crystal & symmetry & system & theory & Seebeck coefficient S at T = 300 K and doping concentration 1e+18 cm⁻³ [μV K⁻¹] & Seebeck coefficient S at T = 300 K and doping concentration 1e+19 cm⁻³ [μV K⁻¹] & Seebeck coefficient S at T = 300 K and doping concentration 1e+20 cm⁻³ [μV K⁻¹] & Seebeck coefficient S at T = 300 K and doping concentration 1e+21 cm⁻³ [μV K⁻¹] \\
\hline
AgTi2(PO4)3 (silver titanium phosphate) & No. 167 & p-type carriers & HSE06+SOC & 667 & 470 & 281 & 131 \\